Calculated properties

Calculations on ScMnCuSi2 (I-4m2) with r²SCAN yield a unit-cell volume (Z = 2) of 150.6 Å³.
Calculations on Hg2Sn2STe3 (Pmmm) with PET-OMAD-S (machine-learned potential) yield a unit-cell volume of 216.2 Å³ and a number of formula units Z of 1.
With r²SCAN, we obtain for BeCa3O4 (I-42m) a unit-cell volume of 207.4 Å³ and a number of atoms in the cell of 16.
With r²SCAN, we obtain for Mn2Rh (Cmcm) a unit-cell volume (12 atoms) of 167.3 Å³.
Calculations on Zr5S7Se3 (P3m1) with PBE+D3(BJ) yield a unit-cell volume of 338.2 Å³, a number of formula units Z of 1 and a volume per atom of 22.55 Å³.
Calculations on Pb2Mg(BO3)2 (C2/m) with r²SCAN yield a unit-cell volume of 260.5 Å³, a number of atoms in the cell of 22 and a volume per atom of 11.84 Å³.
Calculations on Ho3Mg3CuGa2 (P-62m) with r²SCAN yield a unit-cell volume of 194.1 Å³ and a number of atoms in the cell of 9.
Calculations on InGa5AlAs7 (R3m) with r2SCAN0+SOC yield a unit-cell volume (hexagonal axes) of 973.9 Å³, a number of formula units Z of 3 and a volume per atom of 23.19 Å³.